Computed values

* Y2Co3Rh (R-3m): PBEsol+DMFT (remark: not the ground state) largest lasting magnetic moment of any d shell in the paramagnetic regime 0.399 μ_B, instantaneous d-shell moment (maximum over sites) 1.511 μ_B, quasiparticle mass enhancement 1/Z 1.683
* Hg6Hf (No. 123), (101) facet: r2SCAN E_vac − EF 3.95 eV
* TiTaF7 (P21): r2SCAN+U+rVV10 V/N 12.2 A^3/atom
* NbV3W4 (P4/mmm): r2SCAN plasma frequency 7.28 eV, √⟨v_F²⟩ 6.24 ×10⁵ m/s, ρ0 × λ 6.53 ×10⁻¹⁶ Ω m², min. plasma freq. 7.21 eV, ωp,max 7.41 eV, ρ0λ along the best axis 6.49 ×10⁻¹⁶ Ω m²
* PbRbH2 (No. 5): LDA V/N 26.5 A^3/atom
* CuSc (No. 63): r2SCAN electric field gradient Vzz at Sc 0.83 ×10²¹ V/m², EFG asymmetry parameter η at the Sc site 0.61, magnitude of CQ(Sc) 4.42 MHz, maximum scandium nuclear quadrupole resonance (NQR) frequency 0.910 MHz, electric field gradient Vzz at Cu 4.41 ×10²¹ V/m², EFG asymmetry parameter η at the Cu site 0.91
* La(SeO3)2 (C2/c): HSE06 size of the largest magnetic moment inside any oxygen atomic sphere 0.20 μ_B
* BiSr4SbO (No. 107), absolute temperature 300 K: r2SCAN+rVV10 lattice thermal conductivity (κl) along [100] 2.5 W/(m K), lattice thermal conductivity κl in the b direction 2.5 W/(m K), κL along c 1.2 W/(m K)
* GaInHgTe4 (No. 82): r2SCAN shifted to the HSE06 gap+SOC n⊥c (λ = 589 nm) 3.93, refractive index at 589 nm for light polarized along c 3.88
* MoZr2Ta2P5 (No. 187): PBEsol lowest q = 0 optical phonon frequency ν_opt (minus sign if imaginary) 79.15 cm^-1, phonon contribution to the basal-plane electrical resistivity at 300 K 49.95 μΩ cm, ρc (phonon-limited, 300 K) 315.2 μΩ cm, λep 0.404, mean free path le of conduction electrons at 300 K 3.176 nm
* Ba3GeSe4 (No. 6): r2SCAN+rVV10 valence-band separation Ev1 − Ev2 0.06 eV
* Sn2InBa3O9 (No. 164): r2SCAN average net Bader charge per Ba atom 1.59 e, average net Bader charge per In atom 2.01 e, average net Bader charge per Sn atom 2.58 e, average net Bader charge per O atom -1.33 e
* MgTe (No. 63): r2SCAN+rVV10 electron effective mass me* along the c direction 0.20 m0, electron effective mass me* along the b direction 1.3 m0, effective electron mass in the a direction 1.6 m0
* SnInPd6Ba2 (No. 12): r2SCAN reflectance (λ = 450 nm) 56 %, reflectance (λ = 550 nm) 54 %, reflectance (λ = 633 nm) 50 %, reflectance (λ = 650 nm) 50 %
* monolayer BiOI on VS2: r2SCAN+rVV10 rigid work of separation 0.264 J/m^2, interlayer distance 3.38 Å, WF of the contact 5.67 eV
* RhFeF6 (No. 148): r2SCAN+U Fe 3d electron count per atom (filled states) 5.5, DOS-weighted average of E − E_VBM over occupied Fe 3d states -6.78 eV, Rh 4d electron count per atom (filled states) 7.0, DOS-weighted average of E − E_VBM over occupied Rh 4d states -1.77 eV, F 2p electron count per atom (filled states) 5.6, DOS-weighted average of E − E_VBM over occupied F 2p states -4.31 eV
* Y4NiGa12 (Im-3m): r2SCAN bulk modulus 85 GPa
* MgYIr2Ga2 (P-3m1): r2SCAN electrical resistivity at 300 K 21.6 μΩ cm
* Si(111)/WSi2(110) heterointerface with Sb atoms occupying Si sites, areal density 0.49 × 10¹⁴ cm⁻²: r2SCAN (remark: a nearly equal site gives another shift; the Fermi level reaches a band edge; an idealized interface; this method failed its lab check) ΔφBn, doped minus clean interface -0.15 eV
* Zn3Ni4Fe (No. 123), (001)-plane biaxial strain: +2%, cell clamped out of plane: PBEsol+DMFT calculated energy band gap 0.00 eV
* SnIn4 (No. 12): r2SCAN+SOC mean density of states in a window of roughly ±0.4 eV centred on EF 0.446 states/eV per atom
* HfNb15 (Pm-3m): r2SCAN partial DOS of Hf 5d states at EF per eV and Hf atom 1.41, partial DOS of Nb 4d states at EF per eV and Nb atom 1.24
* WSrBa2O6 (No. 148), hydrogen interstitial defect (H_i): r2SCAN with HSE06 band edges no. of unpaired e⁻ (charge +1) 0.00, no. of unpaired e⁻ (charge 0) 1, no. of unpaired e⁻ (charge -1) 0.00
* amorphous Ge33Te13Se54: r2SCAN with HSE06's shift (remark: a learned potential made the glass; this method failed a lab check: Tauc gap, between like materials) calculated Tauc bandgap Eg 1.270 eV